{"compound": "beta-cristobalite silicon dioxide", "space_group": "Fd-3m", "method": "DFT (r2SCAN)", "unit cell volume (Z = 8) [Å³]": 405.4}
{"compound": "orthorhombic VRuO4", "space_group": "Cmmm", "method": "DFT (LDA)", "cell volume V [Å³]": 115.4, "number of formula units Z": 2}
{"compound": "rhombohedral Al4Si2C5", "space_group": "R-3m", "method": "DFT-PBE", "unit cell volume (hexagonal axes, Z = 3) [Å³]": 370.6}
{"compound": "TiSeS", "space_group": "P21/m", "method": "rev-vdW-DF2", "conventional cell volume [Å³]": 121.7, "number of formula units Z": 2}
{"compound": "Sr2PtZn3", "space_group": "R-3m", "method": "DFT (r2SCAN)", "cell volume V (hexagonal axes, Z = 3) [Å³]": 379.1}
{"compound": "KNa2Bi", "space_group": "Fm-3m", "method": "DFT-PBEsol", "cell volume [Å³]": 481.7, "number of formula units Z": 4}
{"compound": "orthorhombic BaSbO2Cl", "space_group": "Cmcm", "method": "MACE-MPA-0 (machine-learned potential)", "conventional cell volume (Z = 4) [Å³]": 439.0}
{"compound": "monoclinic Sr4ScNbSe8", "space_group": "C2/m", "method": "DFT-PBE", "conventional cell volume [Å³]": 819.1, "number of atoms in the cell": 28}
{"compound": "rhombohedral KAg2YCl6", "space_group": "R-3", "method": "DFT-PBEsol", "volume of the conventional unit cell (hexagonal axes, Z = 3) [Å³]": 867.9}
{"compound": "trigonal LaInGaH", "space_group": "P3m1", "method": "DFT (r2SCAN)", "unit cell volume (4 atoms) [Å³]": 80.80, "volume per atom [Å³]": 20.20}
{"compound": "4H-elemental silver", "space_group": "P63/mmc", "method": "SCC-DFTB (tight binding)", "unit-cell volume (4 atoms) [Å³]": 77.06, "volume per atom [Å³]": 19.26}
{"compound": "cubic TiRuCoGa", "space_group": "F-43m", "method": "DFT-PBEsol", "unit cell volume (Z = 4) [Å³]": 204.9}
{"compound": "hexagonal hafnium monocarbide (HfC)", "space_group": "P63/mmc", "method": "DFT-PBE", "unit cell volume [Å³]": 53.09, "number of formula units Z": 2, "volume per atom [Å³]": 13.27}
{"compound": "tetragonal ScZr4TiGe4", "space_group": "P4/m", "method": "SevenNet-l3i5 (machine-learned potential)", "unit-cell volume [Å³]": 193.2, "number of formula units Z": 1, "volume per atom [Å³]": 19.32}
{"compound": "L12 LaPb3", "method": "DFT (r2SCAN)", "unit cell volume [Å³]": 120.6, "number of formula units Z": 1, "volume per atom [Å³]": 30.16}
{"compound": "vacancy-ordered double perovskite rubidium hexabromostannate(IV)", "method": "DFT (r2SCAN)", "unit cell volume [Å³]": 1243, "number of formula units Z": 4}
{"compound": "trigonal Al4N3P", "space_group": "P3m1", "method": "PBE+D3", "volume of the conventional unit cell [Å³]": 100.7, "number of atoms in the cell": 8}
{"compound": "monoclinic AcIrF7", "space_group": "P21", "method": "DFT (r2SCAN)", "unit cell volume [Å³]": 303.3, "number of atoms in the cell": 18}
{"compound": "tetragonal Pt6AuGa", "space_group": "P4/mmm", "method": "DFT (r2SCAN)", "unit cell volume [Å³]": 123.0, "number of formula units Z": 1}
{"compound": "orthorhombic Ga2B3As3Sb2", "space_group": "Imm2", "method": "r2SCAN+D4", "unit cell volume [Å³]": 374.6, "number of atoms in the cell": 20}
{"compound": "Mg5Sc3", "space_group": "I4/mmm", "method": "MS2", "cell volume [Å³]": 362.9, "number of formula units Z": 2}
{"compound": "rhombohedral Mn6CoAl3", "space_group": "R-3m", "method": "DFT (r2SCAN)", "cell volume (hexagonal axes, Z = 3) [Å³]": 412.2, "volume per atom [Å³]": 13.74}
{"compound": "Ti2TaAg", "space_group": "P4/mmm", "method": "DFT (r2SCAN)", "unit cell volume [Å³]": 69.84, "number of formula units Z": 1}
{"compound": "orthorhombic AsTaF8", "space_group": "Cmmm", "method": "PET-MAD-S 1.6+D3(BJ) (machine-learned potential)", "cell volume V (Z = 2) [Å³]": 281.3}